Simulation summary

Task: estimate the r2SCAN meta-GGA result for Mg5Pd4Ag [P4/mmm, No. 123].
Answer: L* (CIELAB colour) 86, a* (CIELAB colour) 6, CIE b* 10 and metric chroma C*ab 12

Q: What does r2SCAN meta-GGA give for Y4Pd12Zn [Im-3m, No. 229]?
A: The L* (CIELAB colour) is 80, the a* (CIELAB colour) is -3, the CIE b* is 2 and the metric chroma C*ab is 4.

Task: estimate the r2SCAN meta-GGA result for Nb2AuB2 [Cmmm, No. 65].
Answer: L* (CIELAB colour) 75, a* (CIELAB colour) 1, CIE b* 3 and metric chroma C*ab 3

Q: What does r2SCAN meta-GGA give for ScTaRh2 [P4/mmm, No. 123]?
A: The L* (CIELAB colour) is 76, the a* (CIELAB colour) is 0.00, the CIE b* is 6 and the metric chroma C*ab is 6.

Task: estimate the r2SCAN meta-GGA result for Ca2Zn5Al3 [P-4m2].
Answer: L* (CIELAB colour) 80, a* (CIELAB colour) 2, CIE b* -4 and metric chroma C*ab 4

Task: estimate the r2SCAN meta-GGA result for Fe2Al3 [I4/mmm, No. 139].
Answer: L* (CIELAB colour) 72, a* (CIELAB colour) -2, CIE b* 4 and metric chroma C*ab 4

Q: What does r2SCAN meta-GGA give for SrCaAuAl [Amm2, No. 38]?
A: The L* (CIELAB colour) is 81, the a* (CIELAB colour) is 3, the CIE b* is 10 and the metric chroma C*ab is 11.

Q: What does r2SCAN meta-GGA give for ScCuZn2 [Fm-3m]?
A: The L* (CIELAB colour) is 74, the a* (CIELAB colour) is 9, the CIE b* is 12 and the metric chroma C*ab is 15.